First-principles data

Within r2SCAN, BaCuGa [P213] is found to have a Cu–Ga nearest-neighbor distance of 2.43 angstrom and a Ba–Cu nearest-neighbor distance of 3.10 angstrom.
S at the F position in tetragonal AgAuF4 [I4/mcm] was studied in r2SCAN with HSE06 band edges, where its (1+/0) donor level above the valence band equals 0.91 eV, its donor ionization energy (1+/0) equals 1.76 eV, its acceptor ionization energy (0/1−) equals 1.87 eV and its (0/1−) acceptor level below the conduction band equals 0.79 eV.